First-principles data

According to r2SCAN+rVV10, tetrathallium mercury hexaiodide (No. 128) has a highest phonon frequency ω_max of 178 cm^-1, a maximum longitudinal phonon frequency at the Gamma point of 177 cm^-1, an average phonon frequency ⟨ω⟩ of 55 cm^-1, a Debye temperature from the mean phonon frequency of 105 K, a maximum phonon gap of 52 cm^-1 and a zero-point vibrational energy (ZPVE) of 10.2 meV per atom. According to r2SCAN+U, As₂BaMnO₈ (No. 12) has a highest phonon frequency ω_max of 936 cm^-1, a maximum longitudinal phonon frequency at the Gamma point of 917 cm^-1, an average phonon frequency ⟨ω⟩ of 401 cm^-1, a Debye temperature from the mean phonon frequency of 769 K, a maximum phonon gap of 109 cm^-1 and a zero-point vibrational energy (ZPVE) of 74.5 meV per atom. According to r2SCAN meta-GGA, La2W3O12 (C2/c) has a highest phonon frequency ω_max of 975 cm^-1, a maximum longitudinal phonon frequency at the Gamma point of 975 cm^-1, an average phonon frequency ⟨ω⟩ of 368 cm^-1, a Debye temperature from the mean phonon frequency of 706 K, a maximum phonon gap of 92 cm^-1 and a zero-point vibrational energy (ZPVE) of 68.4 meV per atom. At the r2SCAN+U level, CrO₆TbTe (No. 163) shows a highest phonon frequency ω_max of 745 cm^-1, an average phonon frequency ⟨ω⟩ of 394 cm^-1, a Debye temperature from the mean phonon frequency of 756 K, a maximum phonon gap of 67 cm^-1, a zero-point vibrational energy (ZPVE) of 73.3 meV per atom and a specific heat c_v at 298 K of 0.376 J/(g K).